Computed values

CrSeBr (Pmmn, orthorhombic) by r2SCAN+rVV10 (remark: doubtful) -> CBM effective mass 0.72 m₀
ordered PbSn<sub>3</sub>Se<sub>3.5</sub>S<sub>0.5</sub> (Cm, monoclinic), +2% biaxial strain in the (010) plane, other dimensions held by r2SCAN+rVV10 -> CBM effective mass 0.21 m₀